First-principles data

DFT-r2SCAN gives BiTh$_2$O$_2$(116) in I4/mmm a surface energy of 0.99 J/m^2.
r²SCAN+rVV10 gives Ba$_2$YS$_3$ in C2/m a single-crystal elastic constant C11 of 106 GPa, a single-crystal elastic constant C12 of 31.7 GPa, a single-crystal elastic constant C13 of 44.6 GPa, a single-crystal elastic constant C22 of 106 GPa, a single-crystal elastic constant C23 of 44.5 GPa and a single-crystal elastic constant C33 of 97.1 GPa.